DFT results

TiPd2Cu [Pmmn] was studied in r²SCAN, where its Ti 3d orbital occupancy per atom equals 2.8, its centre of gravity of the occupied Ti 3d states with respect to the Fermi energy equals -2.34 eV, its Pd 4d orbital occupancy per atom equals 9.3, its centre of gravity of the occupied Pd 4d states with respect to the Fermi energy equals -3.61 eV, its Cu 3d orbital occupancy per atom equals 9.7 and its centre of gravity of the occupied Cu 3d states with respect to the Fermi energy equals -2.92 eV.

Within r²SCAN, TiTa2Si2 [P4/mbm] is found to have a compression modulus of 206 GPa.

Bi3Te4 [Cmmm] was studied in r2SCAN+rVV10 (remark: metallic, and in good metals electrons carry most of the heat), where its K/μ equals 2.67, its longitudinal speed of sound equals 2.77 km s⁻¹, its transverse sound velocity equals 1.38 km s⁻¹, its Debye sound velocity vD equals 1.55 km s⁻¹, its Debye temperature equals 140 K and its glass limit of κ_lat equals 0.28 W/m-K.

Within r2SCAN+rVV10 shifted to the HSE06 gap, C5H6AgNO3 [P2_1] is found to have an index of refraction at 589 nm for light polarized 35° from the c-axis of 1.66, a RI at 589 nm (along b) of 1.77 and a 589 nm refractive index along an indicatrix axis inclined at 36° to a of 1.77.

Within r²SCAN, YIn(BO3)2 [R-3] is found to have a static dielectric constant of 11.1.

Within r²SCAN, TaNb2Ru [P4/mmm] is found to have a density of states at the Fermi level of 0.46 per eV per atom.

Within r2SCAN+rVV10, Nb3SeS3 [P2_1/m] is found to have a formation energy per atom of -1.25 eV atom⁻¹.

Within r²SCAN, LaAgAuGe2 [I-4m2] is found to have a C11 of 154 GPa, a C12 of 50.7 GPa, a C13 of 74.4 GPa, a C33 of 145 GPa, a C44 of 55.5 GPa and a C66 of 34.7 GPa.

Li4CrF6 [P21/c] was studied in r2SCAN+U, where its energy above the convex hull equals 67 meV per atom and its volumetric mass density equals 3.02 g/cm3.

Within r²SCAN, Y8Zn2Ga [C2/m] is found to have a magnetization of 0.025 T and a spin polarisation at the Fermi level of -1 %.

Within r2SCAN+rVV10, C4H6N2O [Fdd2] is found to have an electron effective mass along [001] of 3.6 mₑ, a b-axis electron effective mass of 7.4 mₑ and an electron effective mass me* along the a direction of 17 mₑ.

Within r²SCAN, stishovite (SiO2) [P42/mnm] is found to have an energy above the convex hull of 143 meV per atom, a cohesive energy Ec of 6.33 eV atom⁻¹ and a volumetric mass density of 4.27 g/cm3. Experimentally, it has a cohesive energy of 1809.7 kJ/mol (stishovite, 298 K, enthalpy of atomisation from thermochemical data) and a density of 4.29 g/cm³ (stishovite, from X-ray cell).